Calculated properties

DFT (r2SCAN) gives Dy3TaO7 [C2221, orthorhombic] (remark: 4f levels left out) a computed energy band gap of 4.0 eV.
r2SCAN+rVV10 gives C10H4Br4N2 [Cc] a minimum carbon–hydrogen bond distance d_min of 1.08 Å, a minimum carbon–nitrogen bond distance d_min of 1.32 Å, a C–C nearest-neighbor distance of 1.38 Å and a minimum carbon–bromine bond distance d_min of 1.90 Å.
DFT (r2SCAN) gives SrCaPt2Sn4 [Amm2, orthorhombic] an imaginary part of the interband dielectric function at 3 eV of 14 and an imaginary part of the interband dielectric function at 5 eV of 6.5.
r2SCAN+rVV10 gives VO3 [C2/m, monoclinic] a stiffness matrix element C44 of 11.8 GPa, a stiffness matrix element C55 of 5.7 GPa, a stiffness matrix element C66 of 40.3 GPa, a stiffness matrix element C15 of 2.1 GPa, a stiffness matrix element C25 of -0.3 GPa and a stiffness matrix element C35 of -1.1 GPa.
DFT (r2SCAN) predicts that the BaSr4Ca8(110) surface [C2/m, monoclinic] (5.2 Å film) has an avg. NN distance r_NN of 3.819 Å, a film thickness (nucleus to nucleus) of 3.376 Å and a minimum interatomic distance of 3.733 Å.
DFT (r2SCAN) gives TmPtAl [Pnma, orthorhombic] a Tm 5d orbital occupancy per atom of 2.1, an occupied Tm 5d band centre relative to E_F of -3.02 eV, a Pt 5d orbital occupancy per atom of 9.0, an occupied Pt 5d band centre relative to E_F of -4.14 eV, an Al 3p orbital occupancy per atom of 2.3 and an occupied Al 3p band centre relative to E_F of -3.32 eV.
hybrid DFT (HSE06) gives thortveitite-type Mg2As2O7 [C2/m] an electronic contribution to the dielectric constant of 2.88, a refractive index of 1.70, a birefringence of 0.046, a sub-bandgap reflectance of 0.067 and a high-frequency polarizability α_∞ of 11.9 Å³ per formula unit.
rVV10 predicts that C3H3BrN2O3 [P21/m, monoclinic] (at 2 GPa) has a volume of 11 Å³ per atom.
DFT (r2SCAN) gives CsScH2As2O8 [P21/c, monoclinic] a heat of formation of -1.9 eV per atom.
DFT (r2SCAN) predicts that Nb3PdCu [I4mm, tetragonal] has a stiffness matrix element C11 of 255 GPa, a stiffness matrix element C12 of 157 GPa, a stiffness matrix element C13 of 133 GPa, a stiffness matrix element C33 of 294 GPa, a stiffness matrix element C44 of 63.1 GPa and a stiffness matrix element C66 of 79.5 GPa.
DFT (r2SCAN) predicts that SrAlTaO5 [C2/c, monoclinic] has a r2SCAN-BTE κ_l ∥ a at room temperature of 4.80 W/(m·K), a component of the lattice thermal conductivity tensor along b at room temperature (DFT-r2SCAN, BTE) of 3.13 W/(m·K), a lattice thermal conductivity along [001] at room temperature obtained by solving the BTE with r2SCAN force constants of 4.46 W/(m·K), a Λ at κ_cum/κ_L = 0.5 (r2SCAN phonon BTE, 300 K) of 16.1 nm, a κ_L (avg., isotopically pure, 300 K, r2SCAN-BTE) of 4.38 W/(m·K) and a four-phonon contribution to the total scattering rate of heat-carrying phonons at room temperature (BTE, r2SCAN) of 11.4 %.
DFT (r2SCAN) predicts that VIrSi [F-43m, cubic] has a valence-band separation E_v1 − E_v2 of 0.00 eV.
PBEsol+DMFT at 600 K with a fixed double counting gives Rh4Cu [R-3m] a percentage of magnetic-ion-derived states at the poorer edge of the DMFT gap E_g, reported as 0 if E_g is zero or set by a wide band of 0.00 %.
DFT (r2SCAN) gives Y6AgAu5 [Cmmm, orthorhombic] an ω_p of 4.69 eV, an rms band velocity at the Fermi level of 6.10 ×10⁵ m/s, a ρλ of 14.4 ×10⁻¹⁶ Ω m², a lowest Drude plasma frequency of 4.62 eV, a max. plasma freq. of 4.74 eV and a figure of merit ρλ along the optimal transport axis of 14.1 ×10⁻¹⁶ Ω m².
r2SCAN+U predicts that Zn3Fe2(SeO3)6 [P21/c] has a minimum selenium–oxygen bond distance d_min of 1.68 Å, a minimum iron–oxygen bond distance d_min of 1.95 Å and a minimum zinc–oxygen bond distance d_min of 1.99 Å.
r2SCAN+U predicts that SrNi2O4 [P21/m] (at 300 K) has a cubic force at classical thermal amplitudes (% of harmonic) of 15, a percentage share of four-phonon interactions in the scattering of heat-conducting phonons of 5 and a coherences' conductivity κ_C as a percentage of total lattice thermal conductivity of 9.